DFT results

ordered Cd0.2Hg0.6Zn0.2Te (R3m, no. 160)
functional: DFT-r2SCAN
unit-cell volume (hexagonal axes): 1022 Å³
number of atoms in the cell: 30

TiTaNbC3 (I4mm, no. 107)
functional: DFT-PBEsol
volume of the unit cell (12 atoms): 127.9 Å³
volume per atom: 10.66 Å³

CuGaSnS4 (I-4)
functional: DFT-r2SCAN
volume of the conventional unit cell (14 atoms): 308.0 Å³

B8 MgTe
functional: r2SCAN+rVV10
volume of the unit cell: 104.0 Å³
number of formula units Z: 2